When ordered Mg0.5Zn0.5Al2O4 in Pmma is calculated with DFT (r2SCAN), the separation between the STH level and the top of the valence band is 1.13 eV and the self-trapped hole (STH) binding energy is 0.41 eV.